Q: What does r²SCAN give for HfTa2B4 (space group Immm)?
A: The mean Bader basin volume V_Bader of Hf is 11.0 Å³, the mean Bader basin volume V_Bader of Ta is 13.1 Å³ and the mean Bader basin volume V_Bader of B is 9.3 Å³.

Task: estimate the r²SCAN result for Mg5AgIn2Ga2 (space group P4/mbm).
Answer: mean Bader basin volume V_Bader of Mg 7.9 Å³, mean Bader basin volume V_Bader of Ag 38.9 Å³, mean Bader basin volume V_Bader of In 33.0 Å³ and mean Bader basin volume V_Bader of Ga 34.6 Å³